Computed values

When hexagonal AuHfZn [P6$_3$/mmc] is calculated with DFT-r2SCAN, the unit cell volume (6 atoms) is 107.3 Å³ and the volume per atom is 17.89 Å³. We ran r2SCAN+U on rhombohedral Cr$_3$Na$_3$O$_8$Ti [R$\bar{3}$m] and found that its unit cell volume (hexagonal axes) is 491.8 Å³, its number of formula units Z is 3 and its volume per atom is 10.93 Å³. When zinc blende CdTe is calculated with DFT-PBEsol, the cell volume V is 275.0 Å³, the number of atoms in the cell is 8 and the volume per atom is 34.37 Å³. We ran DFT-PBEsol on orthorhombic AgInPdPt [Cmm2] and found that its volume of the unit cell (Z = 2) is 130.8 Å³.